{"formula": "BiPd₈Sr₃", "sg": "R3m", "xc": "DFT (r2SCAN)", "volume [Å3/atom]": 20.0}
{"formula": "Ba2AgSbO6", "sg": "I4/m", "xc": "DFT (r2SCAN)", "NN Sb–O separation [Å]": 1.94, "NN Ag–O separation [Å]": 2.03, "NN Ba–O separation [Å]": 2.80}
{"formula": "HfZrO4", "sg": "Pc", "case": "Ga on Hf's site next to Ga on Hf's site, an ordered alloy", "xc": "hybrid DFT (HSE06)", "remark": "the host may rearrange around Ga_Hf–Ga_Hf(0)", "metastable acceptor ionization energy (0/-) [eV]": 2.04, "metastable E_CBM - E(0/-) [eV]": 3.54}
{"formula": "Pt₂PdNiO₆", "sg": "Cmmm", "xc": "r2SCAN+U", "volume [Å3/atom]": 11.1}
{"formula": "AuIn₂ contact on 3C-SiC(110)", "xc": "DFT (r2SCAN)", "interfacial energy [J/m²]": 2.26}
{"formula": "Zr₄C₃P", "sg": "R3̄m", "xc": "DFT (PBEsol)", "volume [Å3/atom]": 14.0}
{"formula": "TlMn4S8", "sg": "R-3m", "xc": "DFT (r2SCAN)", "K_0 [GPa]": 25}
{"formula": "CdVBr4", "sg": "C2/m", "xc": "r2SCAN+U+rVV10", "net magnetic moment μ [Bohr magnetons per atom]": 0.00}
{"formula": "ScMgCa₂S₄", "sg": "P2/m", "xc": "DFT (r2SCAN)", "density of electronic states at ε_F [per eV per atom]": 0.29}
{"formula": "SnGe₃S₄", "sg": "Pmmm", "xc": "hybrid DFT (HSE06)", "near-Fermi-level density of states (DOS, window half-width ≈ 0.2 eV) [states/eV per atom]": 0.013}
{"formula": "AlGaAsP", "sg": "R3m", "xc": "DFT (r2SCAN)", "Fröhlich coupling constant α for holes": 0.255, "binding energy E_pol of a hole polaron [meV]": 12, "h⁺ polaron eff. mass [m_0]": 0.47, "mean energy of the longitudinal polar phonons [meV]": 47}
{"formula": "Al₀.₁₀₉Ga₀.₈₉₁As", "sg": "F4̄3m", "case": "random solid solution", "xc": "DFT (r2SCAN)", "ΔE_mix [meV atom⁻¹]": 1.3, "solid-solution interaction parameter W [eV per shared site]": 0.027, "density ρ [g/cc]": 5.10, "V/V_Vegard − 1 [%]": 0.0}